Computed values

Pd15Sn4Bi (P4/mmm); r²SCAN; energy above the ground-state hull 0.0 meV atom⁻¹; atomisation energy per atom 4.29 eV/atom; DOS at the Fermi level 0.18 per eV per atom; Sommerfeld constant without mass enhancement 8.4 mJ/(mol K²); mass per unit volume 11.64 g/cc; formation energy with SOC -0.432 eV/atom
Pr2Co3Ge5 (Ibam); r²SCAN; energy above the ground-state hull 11 meV atom⁻¹; DOS at the Fermi level 0.52 per eV per atom; Sommerfeld constant without mass enhancement 12.3 mJ/(mol K²); mass per unit volume 7.97 g/cc; net moment of the non-4f electrons 0.90 μB per formula unit
K3LiMn2Cl9 (P-3m1); r2SCAN+U; energy above the ground-state hull 18 meV atom⁻¹; DOS at the Fermi level 0.14 per eV per atom; Sommerfeld constant without mass enhancement 4.8 mJ/(mol K²); mass per unit volume 2.53 g/cc
VGa3 (I4/mmm); r²SCAN; energy above the ground-state hull 74 meV atom⁻¹; atomisation energy per atom 3.49 eV/atom; DOS at the Fermi level 0.19 per eV per atom; Sommerfeld constant without mass enhancement 1.76 mJ/(mol K²); mass per unit volume 7.51 g/cc
Sc6CSe3 (P21/c); r²SCAN; energy above the ground-state hull 91 meV atom⁻¹; atomisation energy per atom 5.15 eV/atom; DOS at the Fermi level 0.65 per eV per atom; Sommerfeld constant without mass enhancement 15.4 mJ/(mol K²); mass per unit volume 4.49 g/cc
Sc3Ag (Immm); r²SCAN; energy above the ground-state hull 49 meV atom⁻¹; atomisation energy per atom 3.84 eV/atom; DOS at the Fermi level 1.08 per eV per atom; Sommerfeld constant without mass enhancement 10.16 mJ/(mol K²); mass per unit volume 4.53 g/cc
Ca5Al2 (Ibam); r²SCAN; energy above the ground-state hull 24 meV atom⁻¹; atomisation energy per atom 2.68 eV/atom; DOS at the Fermi level 0.34 per eV per atom; Sommerfeld constant without mass enhancement 5.60 mJ/(mol K²); mass per unit volume 1.89 g/cc
Pt6AlSn (P4/mmm); r²SCAN; energy above the ground-state hull 1 meV atom⁻¹; atomisation energy per atom 5.68 eV/atom; DOS at the Fermi level 0.48 per eV per atom; Sommerfeld constant without mass enhancement 9.12 mJ/(mol K²); mass per unit volume 17.61 g/cc; formation energy with SOC -0.532 eV/atom
Ba9Pb3N2 (P-3m1); r²SCAN; energy above the ground-state hull 0.0 meV atom⁻¹; atomisation energy per atom 3.34 eV/atom; DOS at the Fermi level 0.22 per eV per atom; Sommerfeld constant without mass enhancement 7.3 mJ/(mol K²); mass per unit volume 6.00 g/cc; formation energy with SOC -0.747 eV/atom
YAu4Bi (F-43m); r²SCAN; energy above the ground-state hull 89 meV atom⁻¹; atomisation energy per atom 3.78 eV/atom; DOS at the Fermi level 0.13 per eV per atom; Sommerfeld constant without mass enhancement 1.80 mJ/(mol K²); mass per unit volume 14.19 g/cc; formation energy with SOC -0.428 eV/atom
Ba2Pd6AuSi (C2/m); r²SCAN; energy above the ground-state hull 35 meV atom⁻¹; atomisation energy per atom 4.30 eV/atom; DOS at the Fermi level 0.32 per eV per atom; Sommerfeld constant without mass enhancement 7.6 mJ/(mol K²); mass per unit volume 8.67 g/cc; formation energy with SOC -0.620 eV/atom
CrCo3 (Pmmn); r²SCAN; energy above the ground-state hull 157 meV atom⁻¹; atomisation energy per atom 4.26 eV/atom; DOS at the Fermi level 0.72 per eV per atom; Sommerfeld constant without mass enhancement 6.76 mJ/(mol K²); mass per unit volume 8.57 g/cc
La4Ir4Ge3 (C2/c); r²SCAN; energy above the ground-state hull 0.0 meV atom⁻¹; atomisation energy per atom 6.01 eV/atom; DOS at the Fermi level 0.31 per eV per atom; Sommerfeld constant without mass enhancement 8.0 mJ/(mol K²); mass per unit volume 10.71 g/cc; formation energy with SOC -0.912 eV/atom
MoCr5Ir6 (Immm); r²SCAN; energy above the ground-state hull 24 meV atom⁻¹; atomisation energy per atom 5.72 eV/atom; DOS at the Fermi level 0.91 per eV per atom; Sommerfeld constant without mass enhancement 25.7 mJ/(mol K²); mass per unit volume 15.08 g/cc; formation energy with SOC -0.241 eV/atom
Zr4O (Cmce); r²SCAN; energy above the ground-state hull 13 meV atom⁻¹; atomisation energy per atom 6.33 eV/atom; DOS at the Fermi level 0.60 per eV per atom; Sommerfeld constant without mass enhancement 7.05 mJ/(mol K²); mass per unit volume 6.59 g/cc
ordered Cs0.5Na2.5Au (Immm); r²SCAN; energy above the ground-state hull 12 meV atom⁻¹; atomisation energy per atom 1.81 eV/atom; DOS at the Fermi level 0.16 per eV per atom; Sommerfeld constant without mass enhancement 1.48 mJ/(mol K²); mass per unit volume 4.03 g/cc; formation energy with SOC -0.187 eV/atom
TlCuSe2 (I-42d); r²SCAN; energy above the ground-state hull 0.0 meV atom⁻¹; atomisation energy per atom 3.06 eV/atom; DOS at the Fermi level 0.03 per eV per atom; Sommerfeld constant without mass enhancement 0.24 mJ/(mol K²); mass per unit volume 6.88 g/cc; formation energy with SOC -0.296 eV/atom; vs measured: density = 7.11 g/cm³ (chalcopyrite, L.T.), formation enthalpy = -97.91 kJ/mol (298 K, EMF)
Sc6Pt2S (P2_1/c); r²SCAN; energy above the ground-state hull 82 meV atom⁻¹; atomisation energy per atom 5.36 eV/atom; DOS at the Fermi level 0.85 per eV per atom; Sommerfeld constant without mass enhancement 18.09 mJ/(mol K²); mass per unit volume 6.03 g/cc; formation energy with SOC -1.087 eV/atom
Sc3PtAuIn3 (P-6); r²SCAN; energy above the ground-state hull 0.0 meV atom⁻¹; atomisation energy per atom 4.39 eV/atom; DOS at the Fermi level 0.53 per eV per atom; Sommerfeld constant without mass enhancement 9.92 mJ/(mol K²); mass per unit volume 8.74 g/cc; formation energy with SOC -0.852 eV/atom
Tl3U3PuTe8 (R-3m); r2SCAN+rVV10; energy above the ground-state hull 17 meV atom⁻¹; atomisation energy per atom 4.17 eV/atom; DOS at the Fermi level 0.28 per eV per atom; Sommerfeld constant without mass enhancement 9.8 mJ/(mol K²); mass per unit volume 7.72 g/cc; formation energy with SOC -0.872 eV/atom
PbMnIn4S8 (R3m); r²SCAN; energy above the ground-state hull 85 meV atom⁻¹; atomisation energy per atom 3.54 eV/atom; DOS at the Fermi level 0.11 per eV per atom; Sommerfeld constant without mass enhancement 3.5 mJ/(mol K²); mass per unit volume 4.84 g/cc; formation energy with SOC -0.718 eV/atom
Sc3NiAl3Sn2 (P-62m); r²SCAN; energy above the ground-state hull 35 meV atom⁻¹; atomisation energy per atom 4.40 eV/atom; DOS at the Fermi level 0.59 per eV per atom; Sommerfeld constant without mass enhancement 12.51 mJ/(mol K²); mass per unit volume 4.96 g/cc; formation energy with SOC -0.618 eV/atom
CaY2Mg2 (Cmcm); r²SCAN; energy above the ground-state hull 44 meV atom⁻¹; atomisation energy per atom 2.79 eV/atom; DOS at the Fermi level 0.83 per eV per atom; Sommerfeld constant without mass enhancement 9.75 mJ/(mol K²); mass per unit volume 2.93 g/cc
LaRhSn3 (I4mm); r²SCAN; energy above the ground-state hull 6 meV atom⁻¹; atomisation energy per atom 4.53 eV/atom; DOS at the Fermi level 0.34 per eV per atom; Sommerfeld constant without mass enhancement 4.00 mJ/(mol K²); mass per unit volume 7.91 g/cc; formation energy with SOC -0.701 eV/atom